Computed values

compound, symmetry, case, functional, transverse acoustic velocity v_T in polycrystalline form [km s⁻¹], elastic-constant Debye temperature T_D [K], experimental value
ordered Ba₀.₂₅Sr₀.₇₅Se₀.₇₅Te₀.₂₅, #47, -, r²SCAN, 2.344, 238.6, -
ordered BaSr₃.₅Ca₀.₅Mg, #107, -, MACE-MPA-0 (machine-learned potential), 1.735, 156.7, -
Ti12CuNi3, I4/mmm, -, PET-OMat-S (machine-learned potential), 2.911, 390.7, -
TaNb₃Ru₅Co, #8, -, PET-OMat-S (machine-learned potential), 2.888, 387.9, -
Sr₂Ca₂Zn₂BiAs₃, #8, -, PET-OMat-S (machine-learned potential), 2.292, 251.5, -
ordered La₄SbTe₂Se₀.₅S₀.₅, #12, -, GGA-PBEsol, 2.188, 230.8, -
Cd₃Zn₃TeS₃Se₂, #8, -, Stillinger-Weber (force field), 2.624, 298.9, -
ordered In₀.₅Ga₀.₅As₀.₂₅P₀.₂₅Sb₀.₅, #3, 1/1 superlattice, GGA-PBEsol, 2.273, 249.6, -
Ba₂SrIn₂As₂P₂, #8, -, PET-MAD-S 1.6 (machine-learned potential), 2.111, 226.8, -
Ca₂SnSe₂S₂, #55, -, GGA-PBEsol, 2.622, 301.9, -
Mn2SnO4, Cmmm, -, GGA-PBEsol, 2.769, 399.6, "Mn2SnO4 (spinel, Fd-3m): transverse speed of sound 3.1 km/s (polycrystal)"
Hf2ZrSe5S, Cm, -, PET-MAD-S 1.6 (machine-learned potential), 2.211, 249.0, -
TiRuIr2O8, Imm2, -, r²SCAN, 3.422, 521.2, -
V₄Cr₃Fe, #5, -, MACE-MPA-0 (machine-learned potential), 3.506, 506.4, -
Nb₂TaVGe₄Sb₄, #107, -, PET-OMat-S (machine-learned potential), 2.875, 355.6, -
HfZr4TiSn2, C2/m, -, PET-OMat-S (machine-learned potential), 1.911, 230.0, -
VNi₅, #123, -, GGA-PBEsol, 3.296, 498.0, -
HfCr₄Zn₃, #123, fixed HfCr₄Al₃ cell, r²SCAN, 2.900, 389.9, -
In3Al3P2As4, P3m1, -, HSE, 2.912, 331.3, -
ordered Ba₀.₇₅Sr₀.₂₅Cl₂, #221, -, PET-MAD-S 1.6 (machine-learned potential), 1.959, 206.4, -
Pb₄BiSbBr₂, #2, -, SevenNet-l3i5 (machine-learned potential), 0.929, 95.69, -
ZrTi₃PdAu, #139, -, r²SCAN, 2.077, 268.5, -
Co3NiTe8, R-3, -, PET-OMat-S (machine-learned potential), 2.365, 282.6, -
Co2Cu3, R-3m, -, r²SCAN, 2.792, 417.0, -